orthorhombic cesium octahydrotriborate [Cmcm, No. 63]; r2SCAN meta-GGA; Pugh's ratio B/G: 1.89; longitudinal wave speed c_L: 3.01 km/s; transverse elastic wave velocity v_t: 1.67 km/s; Debye-averaged speed of sound: 1.87 km/s; characteristic Debye temperature Θ: 245 K; κ_ph,min: 0.69 W/(m K)